r²SCAN gives Th2RhAu (P21/m) a logarithmic average phonon frequency ω_log in r2SCAN of 7.0 meV, a λL (clean limit, r2SCAN) of 59 nm, a clean-limit coherence length (r2SCAN) of 1178 nm and a twice the first moment of the Eliashberg function α²F(ω) of 38 meV².
r²SCAN gives CeIrPt₄Si (P4/mmm) a logarithmic average phonon frequency ω_log in r2SCAN of 12.4 meV and a twice the first moment of the Eliashberg function α²F(ω) of 53 meV².